Simulation summary

formula & space group & system & functional & remark & result \\
\hline
cubic titanium vanadium carbide (Ti$_{3}$VC$_{4}$) & No. 221 & - & PBEsol+DMFT at 600 K with a fixed double counting & - & proportion of states on the magnetic ions at the poorer edge of the DMFT band gap, defined as 0 if the gap is absent or set by a broad band 0.00 % \\
tetragonal calcium manganese germanium garnet & No. 88 & - & PBEsol+DMFT at 600 K & - & proportion of states on the magnetic ions at the poorer edge of the DMFT band gap, defined as 0 if the gap is absent or set by a broad band 61 %; average long-lived magnetic moment of the Mn atoms from DMFT 3.91 μB \\
cubic neodymium manganese oxide (NdMn$_{7}$O$_{12}$) & No. 204 & - & PBEsol+DMFT at 600 K & 4f levels left out; 4f moments left out & proportion of states on the magnetic ions at the poorer edge of the DMFT band gap, defined as 0 if the gap is absent or set by a broad band 0.00 %; average long-lived magnetic moment of the Mn atoms from DMFT 3.88 μB \\
tetragonal iron thorium nitride (FeTh$_{2}$N$_{4}$) & No. 139 & double counting: following, bands: pbesol, kelvin: 600 & PBEsol+DMFT at 600 K & - & proportion of states on the magnetic ions at the poorer edge of the DMFT band gap, defined as 0 if the gap is absent or set by a broad band 0.00 % \\